Calculated properties

| Crystal | Symmetry | Case | Functional | Remark | Result | expt. |
|---|---|---|---|---|---|---|
| CaPb2TeO6 | R-3 | - | r2SCAN, of the electrons alone, at long wavelengths | - | optical index n 2.200; birefringence magnitude 0.056 | - |
| CsCl-type cesium bromide | Pm-3m | - | PBEsol+D3 | doubtful | directionally averaged hole effective mass (harmonic mean) 1.019 m0 | - |
| AgBiCd2Se4 | P3m1 | - | DFT (r2SCAN) | - | net magnetic moment μ 0.0 μB/atom | - |
| W | Im-3m | -2% biaxial strain in the (001) plane | DFT (r2SCAN) | - | ρ(300 K) 5 μΩ·cm | unstrained W (Im-3m): resistivity = 5.5 μΩ cm (293 K) |